| crystal | symmetry | theory | net magnetic moment [μB per formula unit] |
|---|---|---|---|
| ilmenite FeTiO3 | No. 148 | r²SCAN | 4.0 |
| shandite-type In2Rh3S2 | - | r2SCAN+rVV10 | 0.00 |
| Si6P | No. 62 | r²SCAN | 0.00 |
| Cr10SrO15 | No. 64 | r²SCAN | 0.00 |